Compound; Theory; Remark; Result
tetragonal InGaAs₂(112) [zincblende (110)]/cubic Ge(110) interface, fit 3; r2SCAN+rVV10; -; "separation work 1.97 J/m^2; smallest cross-interface atomic separation 2.44 Å; interfacial dipole shift -0.245 eV"
tetragonal BaTiO₃(100)/cubic Rb₂O(111) interface; r2SCAN+rVV10; -; "separation work 1.12 J/m^2; smallest cross-interface atomic separation 1.72 Å; interfacial dipole shift 2.46 eV"
Fm-3m CaF2(111) on I4/mcm CsN3(100); r2SCAN+rVV10; -; "separation work 0.341 J/m^2; smallest cross-interface atomic separation 2.55 Å; interfacial dipole shift 0.547 eV"
Cr(110) on NbN(001) (rock salt structure); r2SCAN+rVV10; -; "ideal work of separation (W_sep) 2.87 J/m^2; metal–substrate work of adhesion W_a (not exceeding 2σ_metal) 2.87 J/m^2; wetting angle 95 °; equilibrium interface separation d_eq 1.57 Å"
trigonal TiTe₂(0001)/tetragonal Ti₄O₅(101) interface; r2SCAN+rVV10; -; "separation work 1.87 J/m^2; smallest cross-interface atomic separation 2.67 Å; work function difference (TiTe₂ minus Ti₄O₅) 1.65 eV"
hexagonal Tl(0001)/TiO₂(100) [P4₂/mnm] interface; r2SCAN+rVV10; this method failed a lab check: work of separation; separation work 0.574 J/m^2
tetragonal HfSiO₄(101)/cubic GaN(110) interface; r2SCAN+rVV10; -; "separation work 1.70 J/m^2; smallest cross-interface atomic separation 2.17 Å; interfacial dipole shift -1.45 eV"
tetragonal InGaSb₂(001) [zincblende (100)]/tetragonal BaTiO₃(100) interface; r2SCAN+rVV10; -; "separation work 0.710 J/m^2; smallest cross-interface atomic separation 2.24 Å; interfacial dipole shift 0.278 eV"
Fm-3m CaTe(100) on F-43m InP(110); r2SCAN+rVV10; -; "separation work 0.365 J/m^2; smallest cross-interface atomic separation 2.86 Å; interfacial dipole shift -0.824 eV"
rhombohedral Pt₂Te₃(0001)/hexagonal Ru(0001) interface; r2SCAN+rVV10; -; "separation work 2.01 J/m^2; smallest cross-interface atomic separation 2.57 Å; work function difference (Pt₂Te₃ minus Ru) -0.447 eV"
cubic NaCl(100)/hexagonal WS₂(0001) interface; r2SCAN+rVV10; -; "separation work 0.244 J/m^2; smallest cross-interface atomic separation 3.47 Å; interfacial dipole shift -0.0698 eV"
Fm-3m BaO(100) on R-3m AgScO2(01-12); r2SCAN+rVV10; -; "separation work 0.809 J/m^2; smallest cross-interface atomic separation 2.04 Å; interfacial dipole shift -1.87 eV"
tetragonal ZnGeAs₂(101)/tetragonal CuGaSe₂(101) interface, fit 2; r2SCAN+rVV10; -; "separation work 0.73 J/m^2; min. cross-interface atomic distance 2.40 Å; potential step due to the interface dipole -0.25 eV"
TiO₂(110) [P4₂/mnm]/orthorhombic Cs₂P₃(111) interface; r2SCAN+rVV10; -; "separation work 0.52 J/m^2; smallest cross-interface atomic separation 2.97 Å; interfacial dipole shift 2.57 eV"
cubic Nb(100)/tetragonal ZrS(001) interface; r2SCAN+rVV10; -; "separation work 2.61 J/m^2; smallest cross-interface atomic separation 2.41 Å; work function difference (Nb minus ZrS) 0.46 eV"
cubic Ta(110)/orthorhombic Co₂Si(101) interface; r2SCAN+rVV10; -; "separation work 5.68 J/m^2; smallest cross-interface atomic separation 2.31 Å; work function difference (Ta minus Co₂Si) -0.0570 eV"